crystal; symmetry; functional; K0 [GPa]
Zr9VO20; P1; r2SCAN+U; 144
La₈Ge₃PTe₄; R-3m; r2SCAN+rVV10; 61